Computed values

Crystal  Symmetry  Case  Functional  Result
Ba$_2$CaGa$_2$P$_4$  C2/m  at 600 K  r²SCAN+rVV10  median speed (heat carriers along the worst direction) 1.7 km/s; median lifetime (heat carriers along the worst direction) 7.1 ps
K$_2$Zr(BO$_3$)$_2$  R$\bar{3}$m  at 600 K  r2SCAN  median speed (heat carriers along the worst direction) 2.2 km/s; median lifetime (heat carriers along the worst direction) 1.9 ps
NaErS2  R-3m  at 300 K  r2SCAN  median speed (heat carriers along the worst direction) 1.9 km/s; median lifetime (heat carriers along the worst direction) 31 ps
K$_2$MnSe$_2$  Ibam  at 300 K  r²SCAN+rVV10  median speed (heat carriers along the best direction) 1.5 km/s; median lifetime (heat carriers along the best direction) 6.4 ps
alpha-Bi$_2$Se$_3$  -  at 300 K  r²SCAN+rVV10  median speed (heat carriers along the worst direction) 0.99 km/s; median lifetime (heat carriers along the worst direction) 71 ps
CoMn$_5$O$_{12}$  C2/m  at 300 K  r²SCAN+U+rVV10  median speed (heat carriers along the worst direction) 1.8 km/s; median lifetime (heat carriers along the worst direction) 29 ps
VPt  P4/mmm  at 300 K  r2SCAN  median speed (heat carriers along the best direction) 2.2 km/s; median lifetime (heat carriers along the best direction) 11 ps
KPrS$_2$  R$\bar{3}$m  at 300 K  r²SCAN+rVV10  median speed (heat carriers along the worst direction) 1.7 km/s; median lifetime (heat carriers along the worst direction) 25 ps
CaIr(BO$_3$)$_2$  R$\bar{3}$  at 300 K  r2SCAN  median speed (heat carriers along the best direction) 2.7 km/s; median lifetime (heat carriers along the best direction) 11 ps
Rb$_2$CuVS$_4$  Fddd  at 300 K  r²SCAN+rVV10  median speed (heat carriers along the worst direction) 1.2 km/s; median lifetime (heat carriers along the worst direction) 12 ps
NaSnP  P6$_3$mc  at 300 K  r²SCAN+rVV10  median speed (heat carriers along the best direction) 1.6 km/s; median lifetime (heat carriers along the best direction) 12 ps
NaCuO$_2$  C2/m  at 300 K  r2SCAN  median speed (heat carriers along the worst direction) 1.7 km/s; median lifetime (heat carriers along the worst direction) 7.2 ps
BiMgO$_2$F  P4mm  at 600 K  r²SCAN+rVV10  median speed (heat carriers along the worst direction) 1.5 km/s; median lifetime (heat carriers along the worst direction) 16 ps
Cs$_2$La$_2$CeS$_6$  C2/m  at 300 K  r²SCAN+rVV10  median speed (heat carriers along the worst direction) 1.1 km/s; median lifetime (heat carriers along the worst direction) 11 ps
VO(SeO$_3$)  P2$_1$/c  at 600 K  r²SCAN+U  median speed (heat carriers along the best direction) 3.0 km/s; median lifetime (heat carriers along the best direction) 3.1 ps
SrCu3Sn4O12  Im-3  at 600 K  r2SCAN  median speed (heat carriers) 3.3 km/s
Au2O3  Fdd2  at 600 K  r2SCAN  median speed (heat carriers along the worst direction) 1.3 km/s; median lifetime (heat carriers along the worst direction) 29 ps
Sm$_4$N$_2$S$_3$  C2/m  at 300 K  r2SCAN  median speed (heat carriers along the worst direction) 1.6 km/s; median lifetime (heat carriers along the worst direction) 23 ps
CrP2O8  C2/c  at 600 K  r2SCAN  median speed (heat carriers along the best direction) 3.0 km/s; median lifetime (heat carriers along the best direction) 2.1 ps
ordered MoSe$_{0.5}$S$_{1.5}$  P$\bar{6}$m2  at 300 K  r²SCAN+rVV10  median speed (heat carriers along the worst direction) 1.6 km/s; median lifetime (heat carriers along the worst direction) 130 ps
TiOBr  Pmmn  at 300 K  r²SCAN+U+rVV10  median speed (heat carriers along the best direction) 2.6 km/s; median lifetime (heat carriers along the best direction) 6.7 ps
PtSnSe4  C2/m  at 600 K  r²SCAN+rVV10  median speed (heat carriers along the best direction) 2.1 km/s; median lifetime (heat carriers along the best direction) 14 ps
β-V$_2$O$_5$  -  at 300 K  r²SCAN+rVV10  median speed (heat carriers along the best direction) 3.3 km/s; median lifetime (heat carriers along the best direction) 3.6 ps
ThNCl  P4/nmm  at 300 K  r2SCAN  median speed (heat carriers along the best direction) 2.2 km/s; median lifetime (heat carriers along the best direction) 7.3 ps